Simulation summary

compound & space group & functional & remark & conventional cell volume [Å³] & number of formula units Z \\
\hline
Li3Al2Bi2 & C2/m & GGA-PBEsol & - & 320.3 & 2 \\
WMoS$_4$ & Cm & GFN1-xTB (tight binding) & doubtful: it relaxed to a cell whose proportions differ from the given one's by over 8% & 206.1 & 2 \\